First-principles data

The (0001) surface of Co3In2S2 (space group R-3m) (ending in half a plane of In over S) was studied in r²SCAN, where its surface energy equals 0.79 J/m^2.
Within r²SCAN, the Cu3VTe3Se(10-11) surface (space group #160) (remark: may be polar) is found to have a surface energy of 0.53 J/m^2.
A (100) slab of cadmium manganese sulfide (Cd3MnS4) (space group #215) was studied in r²SCAN, where its surface energy equals 0.64 J/m^2.
A (0001) slab of thallium thulium sulfide (TlTmS2) (space group #166) (terminated at a different atomic plane) was studied in r2SCAN+rVV10 (remark: may be polar), where its surface energy equals 0.95 J/m^2.
A (11-20) slab of Ru-Pt-Ag compound Ru2PtAg (space group #160) (5.4 Å thick) was studied in r2SCAN+SOC (remark: doubtful: it includes the strain energy of another functional's geometry), where its surface energy equals 2.24 J/m^2.
Within r²SCAN, a (012) slab of lutetium yttrium cobalt carbide (LuYCo2C2) (space group #47) is found to have a surface energy of 1.85 J/m^2.
Within r²SCAN, a (010) slab of magnesium niobium oxide (MgNb2O4) (space group #57) (terminated by half a layer of Mg over 2 O) is found to have a surface energy of 1.52 J/m^2.
Within optB88-vdW, the (100) surface of InAlN2 (space group Pna21) (8.6 Å film) (remark: doubtful: it includes the strain energy of another functional's geometry) is found to have a surface energy of 1.91 J/m^2.